Simulation summary

## HfZr3Pd2 (space group P4mm)
r2SCAN meta-GGA results
remark: metallic, and in good metals electrons carry most of the heat
electronic part of the thermal conductivity at 300 K derived from the electrical resistivity via the W–F law: 34 W m⁻¹ K⁻¹
Pugh's ratio B/G: 2.54
longitudinal acoustic velocity: 4.68 km/s
transverse sound velocity: 2.37 km/s
Debye-averaged speed of sound: 2.66 km/s
Debye temperature T_D: 293 K
minimum lattice thermal conductivity: 0.72 W m⁻¹ K⁻¹

## IrSn2 (space group Fm-3m)
r2SCAN meta-GGA results
remark: metallic, and in good metals electrons carry most of the heat
electronic part of the thermal conductivity at 300 K derived from the electrical resistivity via the W–F law: 49 W m⁻¹ K⁻¹
Pugh's ratio B/G: 3.77
longitudinal acoustic velocity: 3.98 km/s
transverse sound velocity: 1.76 km/s
Debye-averaged speed of sound: 1.99 km/s
Debye temperature T_D: 213 K
minimum lattice thermal conductivity: 0.54 W m⁻¹ K⁻¹

## hexagonal intermetallic NbPtCu (space group P-6m2)
r2SCAN meta-GGA results
remark: metallic, and in good metals electrons carry most of the heat
electronic part of the thermal conductivity at 300 K derived from the electrical resistivity via the W–F law: 30 W m⁻¹ K⁻¹
Pugh's ratio B/G: 2.96
longitudinal acoustic velocity: 4.98 km/s
transverse sound velocity: 2.40 km/s
Debye-averaged speed of sound: 2.70 km/s
Debye temperature T_D: 327 K
minimum lattice thermal conductivity: 0.90 W m⁻¹ K⁻¹

## tetragonal intermetallic Pd2PtZn (space group P4/mmm)
r2SCAN meta-GGA results
remark: metallic, and in good metals electrons carry most of the heat
electronic part of the thermal conductivity at 300 K derived from the electrical resistivity via the W–F law: 53 W m⁻¹ K⁻¹
Pugh's ratio B/G: 2.92
longitudinal acoustic velocity: 4.57 km/s
transverse sound velocity: 2.22 km/s
Debye-averaged speed of sound: 2.49 km/s
Debye temperature T_D: 304 K
minimum lattice thermal conductivity: 0.84 W m⁻¹ K⁻¹